Computed values

At the r²SCAN+rVV10 level, cubic Rb₂PtCl₆ (100) on a hexagonal CdSe (101̄0) substrate shows a work of separation (WoS) of 0.24 J/m², a shortest film–substrate distance of 2.72 Å and an interfacial dipole shift of -0.94 eV.
According to r²SCAN+rVV10, Mg(0001) on TiN(110) (rock salt structure) has an interfacial cleavage energy of 2.23 J/m², a W_adh (upper limit 2 × metal surface energy) of 1.33 J/m², a contact angle of 0 ° and an interfacial separation of 1.91 Å.
At the r²SCAN+rVV10 level, tetragonal BaZrN₂ (001) on an InSe (0001) (P6̄m2) substrate shows a work of separation (WoS) of 0.433 J/m² and a shortest film–substrate distance of 3.39 Å.
At the r²SCAN+rVV10 level, monoclinic NdS₂ (010) on a cubic BaSnO₃ (100) substrate, lattice match 2 shows a work of separation (WoS) of 1.16 J/m², a shortest film–substrate distance of 2.36 Å and an interfacial dipole shift of 0.424 eV.
At the r²SCAN+rVV10 level, orthorhombic Bi₂TeO₅ (100) on a rhombohedral Ba₂NF (101̄4) substrate shows a work of separation (WoS) of 1.22 J/m², a shortest film–substrate distance of 1.94 Å and an interfacial dipole shift of 1.98 eV.
At the r²SCAN+rVV10 level, In (101) in contact with ThO₂ (110) (fluorite structure) (remark: this method failed a lab check: a work of adhesion's change between two substrates) shows an interfacial cleavage energy of 0.88 J/m², a W_adh (upper limit 2 × metal surface energy) of 0.88 J/m² and a contact angle of 45 °.
According to r²SCAN+rVV10, tetragonal Bi₂O₂Se (103) on a rhombohedral GeSb₂Te₄ (0001) substrate has a work of separation (WoS) of 0.38 J/m² and a shortest film–substrate distance of 3.17 Å.
At the r²SCAN+rVV10 level, Fdd2 PdF4(010) on P63mc BeO(10-10) shows a work of separation (WoS) of 1.36 J/m², a shortest film–substrate distance of 1.63 Å and an interfacial dipole shift of 3.06 eV.
At the r²SCAN+rVV10 level, cubic AlSb (110) on a cubic CsH (100) substrate shows a work of separation (WoS) of 0.164 J/m², a shortest film–substrate distance of 3.61 Å and an interfacial dipole shift of 0.866 eV.
According to r²SCAN+rVV10, hexagonal MoTe₂ (0001) on a tetragonal Ba₄As₂O (001) substrate has a work of separation (WoS) of 0.42 J/m², a shortest film–substrate distance of 3.50 Å and an interfacial dipole shift of 1.11 eV.
According to r²SCAN+rVV10, hexagonal ZnO (101̄0) on a monoclinic As₂Te₃ (100) substrate has a work of separation (WoS) of 0.40 J/m², a shortest film–substrate distance of 2.65 Å and an interfacial dipole shift of 0.77 eV.
According to r²SCAN+rVV10, body-centered tetragonal In (101) on a cubic Co₂MnGa (100) substrate has a work of separation (WoS) of 2.78 J/m², a shortest film–substrate distance of 2.57 Å and a contact potential difference Φ(In) − Φ(Co₂MnGa) of -0.351 eV.